With an optimally tuned hybrid (PBE-based), we obtain for lithium cyanamide in I4/mmm, No. 139 a calculated Eg^dir − Eg (optimally tuned hybrid) of 0.00 eV, a tuned short-range exact-exchange mixing parameter of 40.4 % and a Wannier spread Ω of the orbital used for tuning of 2.75 Å². Calculations on Rb5AuBr4 in I4/mmm with r2SCAN+rVV10 yield an E_hull of 27 meV/atom, a cohesive energy (E_coh) of 3.00 eV atom⁻¹, a density of 3.90 g/cc and a DFT+SOC formation energy of -1.597 eV atom⁻¹.